Simulation summary

Ni<sub>7</sub>SnAl<sub>4</sub> [P-3m1, #164]
functional: DFT (r2SCAN)
volume of the conventional unit cell (Z = 1): 146.3 Å³
volume per atom: 12.19 Å³

NiFeCo [I4mm, #107]
functional: DFT-PBE
volume of the conventional unit cell (6 atoms): 67.28 Å³